disilicon carbide (Si<sub>2</sub>C) [I4<sub>1</sub>/amd, #141]
functional: PBEsol
unit cell volume (12 atoms): 154.7 Å³

SnGe6C [P3m1]
functional: GFN1-xTB (tight binding)
unit-cell volume (Z = 1): 174.5 Å³

Be<sub>2</sub>Pd<sub>2</sub>Ru [I4/mmm, #139]
functional: r²SCAN
volume of the unit cell (10 atoms): 117.1 Å³

RuPtCuAl₆ [P4mm]
functional: MACE-MPA-0 (machine-learned potential)
cell volume V: 153.1 Å³
number of formula units Z: 1
volume per atom: 17.01 Å³

Br<sub>2</sub>CsK [P4/mmm, #123]
functional: PET-OMAD-S (machine-learned potential)
unit cell volume: 167.0 Å³
number of formula units Z: 1

1T-titanium ditelluride [P-3m1, #164]
functional: PBE+D3(BJ)
conventional cell volume (3 atoms): 75.37 Å³

AlF<sub>4</sub>Ga<sub>3</sub>S<sub>4</sub> [P3m1, #156]
functional: r²SCAN+D3(BJ)
conventional cell volume: 229.0 Å³
number of formula units Z: 1

ordered PbGe<sub>3.5</sub>Si<sub>0.5</sub> [Cm, #8]
functional: PBEsol
volume of the unit cell (20 atoms): 513.0 Å³

Co<sub>3</sub>Fe<sub>4</sub>Ni [Im-3m, #229]
functional: PBE
unit cell volume: 183.6 Å³
number of formula units Z: 2

Hf3InN [Cmcm]
functional: r²SCAN+rVV10
cell volume V: 350.4 Å³
number of formula units Z: 4

Mn<sub>2</sub>Pt<sub>9</sub>Sb [P4/mmm, #123]
functional: r²SCAN
unit cell volume (Z = 1): 186.4 Å³

GaLa<sub>4</sub>Mg<sub>3</sub> [R-3m, #166]
functional: r²SCAN
unit cell volume (hexagonal axes, Z = 3): 721.6 Å³

Br<sub>4</sub>MgSn [P2/m, #10]
functional: r²SCAN+rVV10
unit-cell volume (6 atoms): 181.1 Å³

hafnium ditelluride (HfTe<sub>2</sub>) [P-3m1, #164]
functional: PBE+D3(BJ)
remark: doubtful
unit-cell volume: 85.50 Å³
number of atoms in the cell: 3

O<sub>12</sub>Te<sub>3</sub>W [R-3, #148]
functional: r²SCAN+rVV10
cell volume (hexagonal axes): 553.0 Å³
number of formula units Z: 3
volume per atom: 11.52 Å³

InPdY [P-62m, #189]
functional: r²SCAN
cell volume V: 195.8 Å³
number of formula units Z: 3

MgO<sub>3</sub>Ta [Cmcm, #63]
functional: PBEsol
unit-cell volume (20 atoms): 305.8 Å³

Au<sub>3</sub>Zn [Pm-3m, #221]
functional: SevenNet-l3i5 (machine-learned potential)
conventional cell volume (Z = 1): 68.94 Å³

MnO<sub>3</sub>Sr<sub>2</sub> [C2/c, #15]
functional: PBE+U
volume of the unit cell (48 atoms): 777.1 Å³

ordered Mg<sub>0.5</sub>Cd<sub>0.5</sub>S<sub>0.5</sub>Se<sub>0.5</sub> [P3m1, #156]
functional: LDA
cell volume V (4 atoms): 99.59 Å³
volume per atom: 24.90 Å³

YAlSi [I41md]
functional: r²SCAN
cell volume: 243.5 Å³
number of formula units Z: 4

AlB<sub>3</sub>N<sub>4</sub> [Imm2, #44]
functional: rev-vdW-DF2
unit cell volume: 165.4 Å³
number of atoms in the cell: 16
volume per atom: 10.34 Å³

HfITe [P-1, #2]
functional: optB86b-vdW
volume of the unit cell: 376.3 Å³
number of atoms in the cell: 12

AlGaTaTi [Pmmm, #47]
functional: MACE-MPA-0 (machine-learned potential)
cell volume: 64.20 Å³
number of formula units Z: 1